Compound, Symmetry, System, Theory, Result
silver indium telluride (AgInTe2), No. 33, H in an interstitial position, r2SCAN+rVV10, H-induced change in net cell magnetic moment (one atom added) 0.48 μ_B
Ca2Ce3PuN6, C2/m, -, DFT-HSE06, theoretical band gap 0.0 eV
ErNi2Al3 intermetallic, No. 191, -, DFT-r2SCAN, reflectance trough wavelength 440 nm; dip reflectance 41 %
BaAg2GeSe2S2, C2, -, r2SCAN and r2SCAN+rVV10, refractive index for light polarized at θ = 60° from z and φ = 0° from x 2.428; refractive index for light polarized at θ = 30° from z and φ = 180° from x 2.586; index of refraction for b-polarized light 2.659